First-principles data

When NiHf6Ge2 (P-62m) (+1% uniaxial strain along [0001]) is calculated with PET-OMAD-S (machine-learned potential), the lowest optical phonon at the zone centre (negative if imaginary) is 91.79 cm⁻¹. When GaCo5Sc2B2 (P4/mbm) is calculated with r2SCAN meta-GGA, the bulk modulus is 186 GPa. When WSSe (P3m1) (P3m1 order with 20% unlike pairs) is calculated with HSE06+D3, the volume is 19.1 Å³/atom. We ran DFT (PBEsol) on Zr3HfO8 (P1) (+0.75% biaxial strain in the (001) plane) and found that its hole mass (harmonic mean over directions) is 1.833 m_e, its energy relative to the unstrained cell is 1.452 meV/atom and its mean in-plane stress, positive in tension is 3.127 GPa. When AgAuTi4 (P4/mmm) is calculated with AM05, the theoretical band gap is 0.00 eV. When CoPd2Cu (R3m) is calculated with r2SCAN meta-GGA, the magnetisation is 0.54 T and the spin polarisation at Fermi level is -67 %. When LuZnAl (Imma) is calculated with r²SCAN+SOC, the volume is 18.3 Å³/atom. We ran r2SCAN meta-GGA on Ag8PdCa3 (R3m) and found that its absorption of a small sphere in water (400 to 700 nm) is 44 μm²/μm³ and its absorption of a small sphere in water (700 to 1350 nm) is 3.1 μm²/μm³. When AlZnCa2 (Fm-3m) is calculated with r2SCAN meta-GGA, the electrons per atom (filled shells, Zn 3d) is 10, the band centre from the Fermi level (filled shells, Zn 3d) is -7.15 eV, the electrons per atom (filled shells, Al 3p) is 3.4 and the band centre from the Fermi level (filled shells, Al 3p) is -1.15 eV. When P-4m2 AlInAs2(100) [zincblende (110)] on I-42d ZnSnP2(110) is calculated with r²SCAN+rVV10 (remark: not checked against measurements), the valence offset (film less substrate) is 0.16 eV and the conduction offset (film less substrate) is 0.00 eV. We ran r²SCAN with HSE06 band edges on a largely disordered CdV/a-HfO2 stack, with 2 O/nm² at the interface (remark: a learned potential made the glass; doubtful) and found that its hole barrier is 3.884 eV. We ran r2SCAN meta-GGA on TlIrMnTa (F-43m) and found that its highest zone-centre vibration of the computed cell is 233.2 cm⁻¹. We ran MACE-MPA-0 (machine-learned potential) on Pt2CuZn (Pmmm) and found that its lowest optical phonon at the zone centre (negative if imaginary) is 79.41 cm⁻¹. We ran r2SCAN meta-GGA on V2Cu3Bi4O14 (P-1) and found that its elastic constant (C45) is 0.9 GPa, its elastic constant (C46) is 2.6 GPa and its elastic constant (C56) is -11.6 GPa. When PtCoSc2 (Fm-3m) is calculated with r2SCAN meta-GGA, the formation energy is -0.86 eV/atom. We ran r²SCAN+rVV10 on Ge43Se33Si24 glass (remark: a learned potential made the glass; this method failed its lab check; its conductivities tend to be low) and found that its Allen-Feldman thermal conductivity at 300 K is 0.252 W/(m K) and its thermal diffusivity at 300 K is 0.165 mm²/s.